Computed values

tetragonal K2PdCl4(100)/monoclinic As2Te3(001) heterostructure / r2SCAN+rVV10 with HSE06 band edges / barrier height for holes going from the film to the substrate: -1.66 eV / barrier height for electrons going from the substrate to the film: 0.719 eV
chalcopyrite-type ZnSnSb2(100)/tetragonal CdSnAs2(100) heterostructure, fit 3 / r2SCAN+rVV10 (remark: not checked against measurements) / barrier height for holes going from the film to the substrate: 0.60 eV / barrier height for electrons going from the substrate to the film: 0.65 eV
P63mc ZnO(10-10) on Pnma Ca2Sn(100) / r2SCAN+rVV10 with HSE06 band edges / barrier height for holes going from the film to the substrate: -3.08 eV / barrier height for electrons going from the substrate to the film: -0.93 eV
monoclinic Pb2O3(10-1)/monoclinic SrBiO3(010) heterostructure / r2SCAN+rVV10 with HSE06 band edges / barrier height for holes going from the film to the substrate: -0.920 eV / barrier height for electrons going from the substrate to the film: -0.0224 eV
tetragonal CdGeAs2(101)/tetragonal CdSiAs2(101) heterostructure, fit 2 / r2SCAN+rVV10 with dielectric-dependent hybrid r2SCAN band edges (remark: not checked against measurements) / barrier height for holes going from the film to the substrate: 0.26 eV / barrier height for electrons going from the substrate to the film: -0.82 eV
cubic La2O3(110)/chalcopyrite MgGeAs2(110) heterostructure / r2SCAN+rVV10 with HSE06 band edges / barrier height for holes going from the film to the substrate: -2.63 eV / barrier height for electrons going from the substrate to the film: 0.77 eV
palmierite-type Ba3V2O8(0001)/orthorhombic LaYO3(110) heterostructure / r2SCAN+rVV10 with HSE06 band edges / barrier height for holes going from the film to the substrate: -1.61 eV / barrier height for electrons going from the substrate to the film: -2.62 eV
rhombohedral RbNdS2(10-14)/monoclinic As2Se3(010) heterostructure / r2SCAN+rVV10 with HSE06 band edges (remark: 4f levels left out) / barrier height for holes going from the film to the substrate: 0.17 eV / barrier height for electrons going from the substrate to the film: 1.28 eV
β-SiB3(010)/tetragonal BiOI(001) heterostructure / r2SCAN+rVV10 with HSE06 band edges / barrier height for holes going from the film to the substrate: 1.74 eV / barrier height for electrons going from the substrate to the film: 1.92 eV
Pnma Sb2Se3(100) on F-43m CdTe(110) / r2SCAN+rVV10 with HSE06 band edges / barrier height for holes going from the film to the substrate: -0.211 eV / barrier height for electrons going from the substrate to the film: -0.162 eV
bixbyite Lu2O3(110)/cubic Li2Se(110) heterostructure / r2SCAN+rVV10 with HSE06 band edges / barrier height for holes going from the film to the substrate: -1.77 eV / barrier height for electrons going from the substrate to the film: 0.266 eV
tetragonal CuGaSe2(110)/tetragonal InGaP2(100) [zincblende (110)] heterostructure / r2SCAN+rVV10 (remark: not checked against measurements) / barrier height for holes going from the film to the substrate: 0.42 eV / barrier height for electrons going from the substrate to the film: -0.39 eV
orthorhombic Al4CO4(110)/trigonal La2O2S(0001) heterostructure / r2SCAN+rVV10 with HSE06 band edges / barrier height for holes going from the film to the substrate: -0.49 eV / barrier height for electrons going from the substrate to the film: 0.63 eV
polar orthorhombic ZrO2(110)/orthorhombic BaZnF4(010) heterostructure / r2SCAN+rVV10 with HSE06 band edges / barrier height for holes going from the film to the substrate: 2.54 eV / barrier height for electrons going from the substrate to the film: 0.87 eV
I4mm Pb2ZrTiO6(110) [perovskite (100)] on P-4m2 AlGaAs2(001) [zincblende (100)] / r2SCAN+rVV10 with HSE06 band edges / barrier height for holes going from the film to the substrate: -1.70 eV
B1 MgO(100)/tetragonal AlInP2(001) [zincblende (100)] heterostructure, fit 3 / r2SCAN+rVV10 with HSE06 band edges / barrier height for holes going from the film to the substrate: -2.10 eV / barrier height for electrons going from the substrate to the film: 2.41 eV